Computed values

AgLiCl2 in P-4m2, Te incorporated on the Cl sublattice, 1-in-16 replacement; MGGAC; total spin magnetic moment of the cell: 0.998 μB; largest local magnetic moment (spin contribution): 0.392 μB
TlCoB2O6 in R-3, Ni substituting for Co, 1 in 4; r2SCAN meta-GGA (remark: doubtful: the cells may be in different spin or electronic states, so their differences needn't come from the stated change); total spin magnetic moment of the cell: 13 μB; largest local magnetic moment (spin contribution): 3.077 μB
CsAgBr2Cl in I4/mmm, neutral Cl vacancy, 30-atom cell; DFT-LDA (remark: doubtful); total spin magnetic moment of the cell: 0.000 μB; largest local magnetic moment (spin contribution): 0.001 μB
clinopyroxene MnGeO3, Bi incorporated on the Ge sublattice, 1-in-8 replacement; TM (remark: not the ground state); total spin magnetic moment of the cell: 39 μB; largest local magnetic moment (spin contribution): 4.507 μB